amorphous Ge44Zr31Nb18Si7 oxide; r2SCAN+rVV10 (remark: a learned potential made the glass); mass density 4.385 g/cc; Young modulus 82.241 GPa; average cation coordination number 5.098; average bond distance 1.936 Å; energy of formation ΔEf -2.595 eV atom⁻¹
ZnAs2 (zinc diarsenide) in No. 14; r2SCAN; ρ 5.11 g/cc; energy above the convex hull of competing phases 53 meV atom⁻¹; cohesive energy (E_coh) 2.57 eV atom⁻¹; vs observed: density 4.94 g/cm³ (monoclinic)
a-Se-Sb-Ge (30 at.% Sb and 26 at.% Ge, balance Se); r2SCAN+rVV10 (remark: a learned potential made the glass); mass density 5.17 g/cc
K2PtO4 in No. 139; r2SCAN; ρ 4.16 g/cc; energy above the convex hull of competing phases 221 meV atom⁻¹; cohesive energy (E_coh) 3.56 eV atom⁻¹
AuInO2 in No. 166; r2SCAN+rVV10; ρ 9.80 g/cc; energy above the convex hull of competing phases 38 meV atom⁻¹; cohesive energy (E_coh) 4.24 eV atom⁻¹
B2TeO6 in P21/c; r2SCAN+D4; ρ 4.25 g/cc; energy above the convex hull of competing phases 22 meV atom⁻¹
AgAlO2 in P63/mmc; r2SCAN; ρ 6.28 g/cc; energy above the convex hull of competing phases -59 meV atom⁻¹
CaPt4B in P6/mmm; r2SCAN; ρ 14.20 g/cc; energy above the convex hull of competing phases 22 meV atom⁻¹; cohesive energy (E_coh) 5.88 eV atom⁻¹; density of states at the Fermi energy 0.44 per eV per atom
Zn2BeTe3 in No. 44; r2SCAN+rVV10; ρ 5.54 g/cc; energy above the convex hull of competing phases 9 meV atom⁻¹; cohesive energy (E_coh) 2.96 eV atom⁻¹
Pd6AgAl2 in No. 69; r2SCAN; ρ 9.976 g/cc; mean nearest-neighbour distance 2.603 Å; a 4.182 Å; unit cell dimension b 10.21 Å; unit-cell edge length c 12.49 Å; mean distance between the silver site and the 12 closest atoms 2.744 Å
SrZnSbF in No. 129; r2SCAN+rVV10; ρ 5.68 g/cc; energy above the convex hull of competing phases -18 meV atom⁻¹; cohesive energy (E_coh) 3.80 eV atom⁻¹
SrRh2O4 in Pnma; r2SCAN; ρ 7.38 g/cc; energy above the convex hull of competing phases -36 meV atom⁻¹; cohesive energy (E_coh) 5.04 eV atom⁻¹
HfFeSi in P-62m; r2SCAN; ρ 9.82 g/cc; energy above the convex hull of competing phases 16 meV atom⁻¹; cohesive energy (E_coh) 5.90 eV atom⁻¹; density of states at the Fermi energy 0.36 per eV per atom
MgCo3Zn2 in No. 160; r2SCAN; ρ 6.95 g/cc; energy above the convex hull of competing phases 93 meV atom⁻¹; cohesive energy (E_coh) 3.13 eV atom⁻¹; density of states at the Fermi energy 0.50 per eV per atom
InAl5As4P2 in No. 156; r2SCAN; ρ 3.693 g/cc; mean nearest-neighbour distance 2.432 Å; a 4.006 Å; unit-cell edge length c 19.78 Å; mean distance between the phosphorus site and the 4 closest atoms 2.442 Å
CoFe2S3 in No. 44; r2SCAN; ρ 3.98 g/cc; energy above the convex hull of competing phases 38 meV atom⁻¹; cohesive energy (E_coh) 4.32 eV atom⁻¹